First-principles data

r2SCAN gives ScZr2 [Cmcm] a superconducting gap of 0.073 meV, a London penetration depth of 76 nm, a coherence length of 660 nm, a Sommerfeld coefficient with phonon enhancement of 8.1 mJ/(K² mol of formula units), a states of both spins at Fermi level of 0.80 per eV per atom and a plasma energy of 3.1 eV.

r2SCAN predicts that LaAuSb2 [P4/nmm] has a superconducting gap of 0.032 meV, a gap spread of 200 %, a London penetration depth of 52 nm, a coherence length of 4500 nm, a Sommerfeld coefficient with phonon enhancement of 2.9 mJ/(K² mol of formula units) and a states of both spins at Fermi level of 0.22 per eV per atom.